Compound  Space group  Functional  Volume of the unit cell (hexagonal axes) [Å³]  Number of atoms in the cell
Cs6OCl4  R-3c  DFT (PBEsol)  2465  66